{"compound": "tetragonal Fe1 Mn1 Ni1 Pt1", "space_group": "P4mm", "method": "DFT (PBEsol)", "remark": "not the ground state", "unit-cell volume (4 atoms) [Å³]": 51.04}
{"compound": "rhombohedral Ge1 Mg2 Ni3", "space_group": "R3̄m", "method": "r2SCAN meta-GGA", "unit-cell volume (hexagonal axes, 18 atoms) [Å³]": 241.9}